SevenNet-0 (machine-learned potential) predicts that InAlSbAs [P3m1] has a unit-cell volume of 119.6 Å³ and a number of atoms in the cell of 4.
r2SCAN meta-GGA gives Zn2Al [Immm] a unit-cell volume of 90.32 Å³ and a number of formula units Z of 2.
r2SCAN meta-GGA predicts that PdTiTeO$_6$ [No. 163] has a unit-cell volume (Z = 2) of 211.5 Å³.
PET-OMat-S (machine-learned potential) predicts that Au2Pt [P63/mmc] has a unit-cell volume (6 atoms) of 104.6 Å³.